First-principles data

According to r²SCAN+rVV10, a P42/mnm SnO2(101)/Immm Li2PdO2(001) stack has a work of separation W_sep of 1.38 J m-2, a shortest film–substrate distance of 1.81 Å and an interface dipole Δ of 2.35 eV. At the r²SCAN+rVV10 level, a P4/nmm SrHBr(001)/R3m InGaZnO4(11-20) stack shows a work of separation W_sep of 0.295 J m-2, a shortest film–substrate distance of 2.53 Å and an interface dipole Δ of 0.281 eV. According to r²SCAN+rVV10, Pm-3m KHgF3(110) on P63/mmc BN(0001) has a work of separation W_sep of 0.28 J m-2, a shortest film–substrate distance of 2.67 Å and an interface dipole Δ of 0.14 eV. At the r²SCAN+rVV10 level, an Ia-3 Lu2O3(110)/Pm-3m CsBr(110) stack shows a work of separation W_sep of 0.51 J m-2, a shortest film–substrate distance of 2.89 Å and an interface dipole Δ of 0.40 eV. According to r²SCAN+rVV10, NiAl(110) on B-ended MgB2(0001) (aluminium diboride structure) has a work of separation W_sep of 3.99 J m-2, an adhesion work (no more than twice the surface energy of the metal) of 3.99 J m-2, an equilibrium contact angle of 4 degrees and a separation between the metal and substrate slabs of 1.76 Å. According to r²SCAN+rVV10, a F-43m AlSb(110)/Fm-3m CaO(100) stack, fit 2 has a work of separation W_sep of 0.501 J m-2, a shortest film–substrate distance of 1.76 Å and an interface dipole Δ of 1.55 eV. At the r²SCAN+rVV10 level, a Fd-3m LaPt2(100)/I4/mmm NbPd3(001) stack shows a work of separation W_sep of 4.04 J m-2, a shortest film–substrate distance of 2.70 Å and a junction contact potential of -0.81 eV. According to r²SCAN+rVV10, bilayer Na2Hf(OH)6 has an ideal work of separation of 0.449 J m-2, an interlayer sliding stiffness of 53.5 GPa/nm and an interlayer gap between outermost atomic planes of 0.483 Å. At the r²SCAN+rVV10 level, a Pbam PbZrO3(001)/I41/a BaWO4(001) stack shows a work of separation W_sep of 1.34 J m-2, a shortest film–substrate distance of 2.30 Å and an interface dipole Δ of 0.54 eV. According to r²SCAN+rVV10, Pm-3m VRh3(100) on C2/m Ni3Sn4(001) has a work of separation W_sep of 3.70 J m-2, a shortest film–substrate distance of 2.30 Å and a junction contact potential of 0.544 eV. According to r²SCAN+rVV10, a Pnnm NiSb2(010)/P-1 HfZrO4(001) [baddeleyite (001)] stack (remark: this method failed a lab check: work of separation) has a work of separation W_sep of 0.59 J m-2. According to r²SCAN+rVV10, an I-42d MgGeP2(110)/F-43m SiGe(110) stack has an ideal work of separation of 2.34 J m-2, a shortest cross-interface distance d_min of 2.25 Å and an interface dipole Δ of -0.59 eV. At the r²SCAN+rVV10 level, F-43m GaSb(100) on Fm-3m LaP(100) shows a work of separation W_sep of 1.00 J m-2, a shortest film–substrate distance of 2.38 Å and an interface dipole Δ of 0.888 eV. At the r²SCAN+rVV10 level, P63/mmc NbSe2(0001) on Fm-3m NbN(100) shows a work of separation W_sep of 1.72 J m-2, a shortest film–substrate distance of 2.71 Å and a junction contact potential of 2.80 eV. At the r²SCAN+rVV10 level, an I41/amd LuVO4(110)/4H SiC(10-10) stack shows a work of separation W_sep of 2.03 J m-2, a shortest film–substrate distance of 1.64 Å and an interface dipole Δ of -0.214 eV. At the r²SCAN+rVV10 level, the Cu3Au(111)–La2SiO5(−101) interface (remark: this method failed a lab check: a work of adhesion's change between two substrates) shows a work of separation W_sep of 0.940 J m-2, an adhesion work (no more than twice the surface energy of the metal) of 0.937 J m-2 and an equilibrium contact angle of 115 degrees. According to r²SCAN+rVV10, a P42/mnm GeO2(110)/P63/mmc WS2(0001) stack has a work of separation W_sep of 0.34 J m-2, a shortest film–substrate distance of 2.98 Å and an interface dipole Δ of 0.05 eV. At the r²SCAN+rVV10 level, a P6/mmm YGa2(10-11)/Pm-3m ScPt3(110) stack shows a work of separation W_sep of 4.04 J m-2, a shortest film–substrate distance of 2.41 Å and a junction contact potential of -0.696 eV. According to r²SCAN+rVV10, a P21/c MoO2(010)/Fd-3m Ge(100) stack (remark: this method failed a lab check: work of separation) has a work of separation W_sep of 1.32 J m-2. According to r²SCAN+rVV10, an I41/amd Mo2N(100)/P63/mmc Ru(10-10) stack has a work of separation W_sep of 4.47 J m-2, a shortest film–substrate distance of 2.09 Å and a junction contact potential of -0.861 eV. At the r²SCAN+rVV10 level, a Pbcn W2C(111)/Fm-3m TiC(100) stack shows a work of separation W_sep of 3.85 J m-2, a shortest film–substrate distance of 1.98 Å and a junction contact potential of -0.12 eV. At the r²SCAN+rVV10 level, an I-42d AgGaTe2(101)/F-43m CdTe(110) stack shows a work of separation W_sep of 0.256 J m-2, a shortest film–substrate distance of 2.72 Å and an interface dipole Δ of -0.0202 eV. At the r²SCAN+rVV10 level, a Pnma Co2Si(100)/P-3m1 SiTe2(10-10) stack shows a work of separation W_sep of 2.95 J m-2, a shortest film–substrate distance of 2.21 Å and a junction contact potential of -0.57 eV. At the r²SCAN+rVV10 level, a P4/nmm NdSF(001)/P213 FeSi(100) stack shows a work of separation W_sep of 1.29 J m-2, a shortest film–substrate distance of 2.26 Å and an interface dipole Δ of 0.28 eV. According to r²SCAN+rVV10, a P63/mmc Ru(0001)/P6/mmm TaB2(0001) stack has a work of separation W_sep of 6.07 J m-2, a shortest film–substrate distance of 2.51 Å and a junction contact potential of 0.271 eV. At the r²SCAN+rVV10 level, a Fddd TiSi2(111)/P42/mnm ZnSb2O6(100) stack, fit 2 (remark: this method failed a lab check: work of separation) shows a work of separation W_sep of 2.51 J m-2. At the r²SCAN+rVV10 level, a P21/c Ba3As14(010)/P42/mnm SnO2(110) stack shows a work of separation W_sep of 1.17 J m-2, a shortest film–substrate distance of 2.46 Å and an interface dipole Δ of -1.35 eV. At the r²SCAN+rVV10 level, a Pnma LaInO3(100)/Fd-3m Ge(110) stack shows a work of separation W_sep of 1.49 J m-2, a shortest film–substrate distance of 1.85 Å and an interface dipole Δ of -0.61 eV. At the r²SCAN+rVV10 level, a Fm-3m BaF2(110)/Cmcm Ta3N5(001) stack shows a work of separation W_sep of 1.07 J m-2, a shortest film–substrate distance of 2.05 Å and an interface dipole Δ of -2.28 eV. According to r²SCAN+rVV10, a Fm-3m LiH(100)/Amm2 BaTiO3(100) stack has a work of separation W_sep of 1.54 J m-2, a shortest film–substrate distance of 1.95 Å and an interface dipole Δ of -0.42 eV. According to r²SCAN+rVV10, a Pmmn TaNi3(001)/P3121 Se(10-10) stack (remark: this method failed a lab check: work of separation) has a work of separation W_sep of 3.02 J m-2. At the r²SCAN+rVV10 level, a P-4m2 InGaAs2(112) [zincblende (110)]/P-3m1 TiS2(0001) stack shows a work of separation W_sep of 0.33 J m-2, a shortest film–substrate distance of 2.30 Å and an interface dipole Δ of -1.41 eV.